Simulation summary

## hexagonal O3TiZn, biaxially strained by +2% in the (0001) plane
PBEsol+DMFT results
largest persistent d-electron local moment in the paramagnet: 0.000 μB
maximum short-time (τ = 0) d-shell moment: 1.165 μB

## Cu2Se4SiZn (space group Pmn21, orthorhombic)
r²SCAN results
maximum longitudinal piezoelectric stress coefficient: 0.06 C m⁻²
maximum longitudinal piezoelectric strain constant: 0.7 pC/N
maximum shear piezoelectric charge constant: 1.1 pC/N
unsigned hydrostatic piezo coefficient d_h: 0.3 pC/N
highest longitudinal piezoelectric coefficient g: 7.6 mV m/N
maximum thickness-mode electromechanical coupling coefficient k_t²: 0.0 %